DFT results

Within r2SCAN, MnFeRuGe [F-43m] is found to have a states at the Fermi level of 0.58 per eV per atom.
the Sm-Au-In compound SmAuIn [P6̄2m] was studied in r2SCAN, where its interband ε2 (0.5 eV) equals 11, its interband ε2 (0.75 eV) equals 23, its interband ε2 (1 eV) equals 34, its interband ε2 (1.25 eV) equals 40, its interband ε2 (1.5 eV) equals 33 and its interband ε2 (2 eV) equals 22.
Within r2SCAN+rVV10, C₁₃H₁₉N₃O₂ [P2₁] is found to have an energy above hull of 222 meV/atom, a cohesive energy of 4.58 eV/atom and a density of 1.34 g/cm³.
Within r2SCAN, Nb3AlB4 [Pmmm] is found to have a mean interband ε2 from 800 to 2500 nm of 29.
Within r2SCAN+rVV10, beta-copper monoiodide [P3̄m1] is found to have an energy above hull of 13 meV/atom, a cohesive energy of 2.97 eV/atom, a density of 6.04 g/cm³ and a formation energy with spin-orbit coupling of -0.166 eV/atom. In experiments on CuI (F-43m), the cohesive energy is 2.66 eV per atom (heats of formation) and the density is 5.62 g/cm³ (288 to 298 K). In experiments on CuI (marshite, F-43m), the formation enthalpy is -67.8 kJ/mol (298 K).
Within HSE06, SnHfS₂Se₂ [C2/m] is found to have a calculated smallest direct gap of 1.261 eV.
TiZrGeSi₃ [C2] was studied in r2SCAN, where its electron-phonon coupling constant λ equals 0.375 and its electrons' mean free path at 300 K equals 9.747 nm.
barium gold fluoride (BaAuF₆) [P1̄] was studied in r2SCAN, where its electron mass (at 7° from [110]) equals 15 m_e, its electron mass (at 13° from [1−11]) equals 40 m_e and its electron mass (at 8° from [1−1−1]) equals 46 m_e.